First-principles data

DFT (r2SCAN) run on Ba4Sr15O19 in No. 2 finished: unit-cell volume = 685.5 Å³, number of atoms in the cell = 38
r2SCANh run on orthorhombic lanthanum gallium oxide finished: unit-cell volume (20 atoms) = 234.6 Å³, volume per atom = 11.73 Å³
MACE-MPA-0 (machine-learned potential) run on K2CdGeO4 in No. 82 finished: unit-cell volume (Z = 2) = 284.3 Å³
PBE+D4 run on InGaO3 in No. 8 finished: unit-cell volume = 298.4 Å³, number of atoms in the cell = 20
BEEF-vdW run on Cu2SnGaP4 in I-4 finished: unit-cell volume = 332.0 Å³, number of formula units Z = 2
hybrid DFT (HSE06) run on W5Al2C3 in No. 166 finished: unit-cell volume (hexagonal axes, Z = 3) = 379.2 Å³
DFT (r2SCAN) run on BeP2O6 in I-42d finished: unit-cell volume = 438.1 Å³, number of formula units Z = 4
DFT (r2SCAN) run on Cd2B9N9 in No. 2 finished: unit-cell volume = 900.0 Å³, number of formula units Z = 4
DFT (PBEsol) run on ZnCdGa4Se8 in No. 5 finished: unit-cell volume (28 atoms) = 683.2 Å³, volume per atom = 24.40 Å³
DFT (PBEsol) run on LaGaAl3 in No. 42 finished: unit-cell volume = 405.2 Å³, number of formula units Z = 4
MACE-MPA-0 (machine-learned potential) run on CSiO4 in No. 20 finished: unit-cell volume (Z = 4) = 255.0 Å³
DFT (PBE) run on MgTiAgTl in F-43m finished: unit-cell volume = 314.8 Å³, number of formula units Z = 4
MACE-MPA-0 (machine-learned potential) run on ZnHfO3 in No. 161 (remark: doubtful) finished: unit-cell volume (hexagonal axes) = 361.9 Å³, number of formula units Z = 6, volume per atom = 12.06 Å³
AM05 run on InGaAlSb3 in No. 156 finished: unit-cell volume = 186.3 Å³, number of formula units Z = 1, volume per atom = 31.04 Å³
DFT (PBE) run on LuGa(BO3)2 in No. 148 finished: unit-cell volume (hexagonal axes) = 305.7 Å³, number of formula units Z = 3
r2SCAN+rVV10 run on Rb3Np3ZrSe8 in No. 166 finished: unit-cell volume (hexagonal axes, 45 atoms) = 1476 Å³, volume per atom = 32.79 Å³
DFT (PBE) run on Ba2YInTe5 in No. 36 finished: unit-cell volume = 1344 Å³, number of formula units Z = 4
DFT (LDA) run on Cs2CdCl2Br2 in I4/mmm finished: unit-cell volume = 453.5 Å³, number of atoms in the cell = 14
DFT (r2SCAN) run on Sr3IrCu in No. 59 finished: unit-cell volume (Z = 2) = 304.1 Å³
DFT (r2SCAN) run on FeRh9Pt2 in No. 123 finished: unit-cell volume = 166.8 Å³, number of formula units Z = 1, volume per atom = 13.90 Å³
SevenNet-l3i5 (machine-learned potential) run on scandium orthotantalate (ScTaO4) in No. 2 finished: unit-cell volume = 134.8 Å³, number of atoms in the cell = 12, volume per atom = 11.23 Å³
r2SCAN+rVV10 run on SnZnSe2 in P-6m2 finished: unit-cell volume (8 atoms) = 243.1 Å³
GFN1-xTB (tight binding) run on InGa2N3 in Imm2 finished: unit-cell volume = 169.4 Å³, number of formula units Z = 2
PET-OMAD-S (machine-learned potential) run on CaSeO4 in I41/a finished: unit-cell volume = 294.7 Å³, number of atoms in the cell = 24
vdW-DF-C09 run on wurtzite gallium(III) antimonide in No. 186 finished: unit-cell volume (Z = 2) = 117.3 Å³
hybrid DFT (HSE06) run on La4Au3Pb in No. 25 finished: unit-cell volume (Z = 1) = 235.8 Å³, volume per atom = 29.47 Å³
DFT (r2SCAN) run on RbCuMnTe2 in No. 22 finished: unit-cell volume (20 atoms) = 586.2 Å³
r2SCAN+U run on ZnSn2VO6 in No. 146 finished: unit-cell volume (hexagonal axes, 30 atoms) = 348.0 Å³
PBE+D3(BJ) run on NbWMo2S8 in No. 25 finished: unit-cell volume = 210.5 Å³, number of atoms in the cell = 12
MACE-MPA-0 (machine-learned potential) run on Al6Ga2PAs7 in No. 8 finished: unit-cell volume = 739.5 Å³, number of formula units Z = 2
DFT (PBEsol) run on Pb4CdTe5 in C2/m finished: unit-cell volume (20 atoms) = 641.6 Å³
DFT (PBEsol) run on ZrTi3Zn2N2 in No. 6 finished: unit-cell volume = 107.4 Å³, number of formula units Z = 1, volume per atom = 13.43 Å³